{"compound": "Ru4NiGe5", "space_group": "C2/m", "method": "PBEsol", "unit cell volume [Å³]": 267.8, "number of atoms in the cell": 20}
{"compound": "vanadium(IV) oxide(R)", "method": "PET-OMat-S (machine-learned potential)", "remark": "doubtful: it relaxed to a cell whose proportions differ from the given one's by over 8%", "unit cell volume [Å³]": 61.83, "number of atoms in the cell": 6, "volume per atom [Å³]": 10.30}